tetragonal CaAg₄Ga₂ (space group #136) by DFT-r2SCAN → magnetic moment per formula unit 0.00 μB
tetragonal NiRuIr₂ (space group #139) by DFT-PBEsol → magnetic moment per formula unit 0.00 μB